Computed values

r2SCAN predicts that LiB$_{13}$C$_2$ in Imma (600 K) has a phonon frequency below which 50% of the heat is carried of 176 cm-1 and a phonon frequency below which 90% of the heat is carried of 578 cm-1.